Calculated properties

Cr3NiPt12 in P4/mmm | DFT (r2SCAN) | energy above the ground-state hull 2 meV per atom | cohesive energy of the solid 5.48 eV atom⁻¹ | DOS at the Fermi level 1.23 per eV per atom | γ_bare 46.2 mJ/(mol K²) | theoretical density 18.02 g cm⁻³ | formation energy per atom including spin-orbit coupling -0.263 eV atom⁻¹
Mg₈IrZn₂ in Imm2 | DFT (r2SCAN) | energy above the ground-state hull 54 meV per atom | cohesive energy of the solid 2.30 eV atom⁻¹ | DOS at the Fermi level 0.34 per eV per atom | γ_bare 8.9 mJ/(mol K²) | theoretical density 4.05 g cm⁻³ | formation energy per atom including spin-orbit coupling -0.137 eV atom⁻¹
LaAg2Au2 in C2/m | DFT (r2SCAN) | energy above the ground-state hull 76 meV per atom | cohesive energy of the solid 3.76 eV atom⁻¹ | DOS at the Fermi level 0.37 per eV per atom | γ_bare 4.40 mJ/(mol K²) | theoretical density 11.38 g cm⁻³ | formation energy per atom including spin-orbit coupling -0.455 eV atom⁻¹
TiTaIn2 in P4/mmm | DFT (r2SCAN) | energy above the ground-state hull 126 meV per atom | cohesive energy of the solid 4.43 eV atom⁻¹ | DOS at the Fermi level 0.46 per eV per atom | γ_bare 4.36 mJ/(mol K²) | theoretical density 9.91 g cm⁻³ | formation energy per atom including spin-orbit coupling -0.073 eV atom⁻¹
SrMg₅Si₃ in Cmcm | DFT (r2SCAN) | energy above the ground-state hull 65 meV per atom | cohesive energy of the solid 2.94 eV atom⁻¹ | DOS at the Fermi level 0.04 per eV per atom | γ_bare 0.81 mJ/(mol K²) | theoretical density 2.39 g cm⁻³
Sc2VAuN in P4/mmm | DFT (r2SCAN) | energy above the ground-state hull 55 meV per atom | cohesive energy of the solid 5.35 eV atom⁻¹ | DOS at the Fermi level 0.42 per eV per atom | γ_bare 5.00 mJ/(mol K²) | theoretical density 7.52 g cm⁻³ | formation energy per atom including spin-orbit coupling -1.180 eV atom⁻¹
Ba₂AgZn₆Ga in C2/m | DFT (r2SCAN) | energy above the ground-state hull 88 meV per atom | cohesive energy of the solid 2.08 eV atom⁻¹ | DOS at the Fermi level 0.45 per eV per atom | γ_bare 10.7 mJ/(mol K²) | theoretical density 6.09 g cm⁻³
HfZr3N4 in R-3m | DFT (r2SCAN) | energy above the ground-state hull 33 meV per atom | cohesive energy of the solid 7.25 eV atom⁻¹ | DOS at the Fermi level 0.30 per eV per atom | γ_bare 5.76 mJ/(mol K²) | theoretical density 8.83 g cm⁻³ | formation energy per atom including spin-orbit coupling -1.927 eV atom⁻¹
WMo₂Al in Ama2 | DFT (r2SCAN) | energy above the ground-state hull 8 meV per atom | cohesive energy of the solid 5.90 eV atom⁻¹ | DOS at the Fermi level 0.44 per eV per atom | γ_bare 4.16 mJ/(mol K²) | theoretical density 11 g cm⁻³ | formation energy per atom including spin-orbit coupling -0.190 eV atom⁻¹
Ni₃PdO in Pm3̄m | DFT (r2SCAN) | energy above the ground-state hull 259 meV per atom | cohesive energy of the solid 4.39 eV atom⁻¹ | DOS at the Fermi level 0.73 per eV per atom | γ_bare 8.60 mJ/(mol K²) | theoretical density 8.94 g cm⁻³
ScHf₂Ir₃ in P4/mmm | DFT (r2SCAN) | energy above the ground-state hull 54 meV per atom | cohesive energy of the solid 7.38 eV atom⁻¹ | DOS at the Fermi level 0.53 per eV per atom | γ_bare 7.56 mJ/(mol K²) | theoretical density 15.82 g cm⁻³ | formation energy per atom including spin-orbit coupling -1.018 eV atom⁻¹
Y₃Pd₂PtIn₃ in P6̄2m | DFT (r2SCAN) | energy above the ground-state hull 32 meV per atom | cohesive energy of the solid 4.67 eV atom⁻¹ | DOS at the Fermi level 0.90 per eV per atom | γ_bare 18.99 mJ/(mol K²) | theoretical density 8.62 g cm⁻³ | formation energy per atom including spin-orbit coupling -0.951 eV atom⁻¹
Sc₃Ni₂Ir in P4/mmm | DFT (r2SCAN) | energy above the ground-state hull 18 meV per atom | cohesive energy of the solid 5.44 eV atom⁻¹ | DOS at the Fermi level 0.53 per eV per atom | γ_bare 7.50 mJ/(mol K²) | theoretical density 7.72 g cm⁻³ | formation energy per atom including spin-orbit coupling -0.682 eV atom⁻¹
Y₂Cu₇Zn₃ in P2/m | DFT (r2SCAN) | energy above the ground-state hull 1 meV per atom | cohesive energy of the solid 3.60 eV atom⁻¹ | DOS at the Fermi level 0.52 per eV per atom | γ_bare 14.9 mJ/(mol K²) | theoretical density 7.51 g cm⁻³
MgRh₄B₄ in P4₂/nmc | DFT (r2SCAN) | energy above the ground-state hull 51 meV per atom | cohesive energy of the solid 5.78 eV atom⁻¹ | DOS at the Fermi level 0.25 per eV per atom | γ_bare 5.31 mJ/(mol K²) | theoretical density 7.91 g cm⁻³
CaCo₂B₂ in I4/mmm | DFT (r2SCAN) | energy above the ground-state hull 0.0 meV per atom | cohesive energy of the solid 5.13 eV atom⁻¹ | DOS at the Fermi level 0.16 per eV per atom | γ_bare 1.85 mJ/(mol K²) | theoretical density 4.82 g cm⁻³
Ag₄AuAl in Cmmm | DFT (r2SCAN) | energy above the ground-state hull 56 meV per atom | cohesive energy of the solid 3.17 eV atom⁻¹ | DOS at the Fermi level 0.27 per eV per atom | γ_bare 3.78 mJ/(mol K²) | theoretical density 10.75 g cm⁻³ | formation energy per atom including spin-orbit coupling -0.092 eV atom⁻¹
Ti₃Sb₂ in Pnma | DFT (r2SCAN) | energy above the ground-state hull 28 meV per atom | cohesive energy of the solid 4.37 eV atom⁻¹ | DOS at the Fermi level 0.53 per eV per atom | γ_bare 6.20 mJ/(mol K²) | theoretical density 6.40 g cm⁻³ | formation energy per atom including spin-orbit coupling -0.536 eV atom⁻¹
Ca₂MgPd₅Ga₂ in P4/mbm | DFT (r2SCAN) | energy above the ground-state hull 77 meV per atom | cohesive energy of the solid 3.92 eV atom⁻¹ | DOS at the Fermi level 0.37 per eV per atom | γ_bare 8.7 mJ/(mol K²) | theoretical density 7.18 g cm⁻³
La₂Pd₅Ga in I4mm | DFT (r2SCAN) | energy above the ground-state hull 90 meV per atom | cohesive energy of the solid 4.69 eV atom⁻¹ | DOS at the Fermi level 0.30 per eV per atom | γ_bare 5.68 mJ/(mol K²) | theoretical density 8.86 g cm⁻³
BaMgAg₂Ga in Imm2 | DFT (r2SCAN) | energy above the ground-state hull 92 meV per atom | cohesive energy of the solid 2.72 eV atom⁻¹ | DOS at the Fermi level 0.55 per eV per atom | γ_bare 6.45 mJ/(mol K²) | theoretical density 5.97 g cm⁻³
PrPd2Si in Pnma | DFT (r2SCAN) | energy above the ground-state hull 3 meV per atom | DOS at the Fermi level 0.41 per eV per atom | γ_bare 3.88 mJ/(mol K²) | theoretical density 8.44 g cm⁻³
NiCuAuZn in F-43m | DFT (r2SCAN) | energy above the ground-state hull 85 meV per atom | cohesive energy of the solid 3.43 eV atom⁻¹ | DOS at the Fermi level 0.41 per eV per atom | γ_bare 3.88 mJ/(mol K²) | theoretical density 12.1 g cm⁻³ | formation energy per atom including spin-orbit coupling -0.084 eV atom⁻¹
Ba₂Ag₄Zn₃Ga in P4̄m2 | DFT (r2SCAN) | energy above the ground-state hull 64 meV per atom | cohesive energy of the solid 2.50 eV atom⁻¹ | DOS at the Fermi level 0.48 per eV per atom | γ_bare 11.4 mJ/(mol K²) | theoretical density 6.93 g cm⁻³